Computed values

formula & symmetry & method & theoretical absorber energy bandgap (Eg) in the photodiode [eV] \\
\hline
LaTeI & Pmmn & HSE06, with r2SCAN's spin-orbit correction & 2.44 \\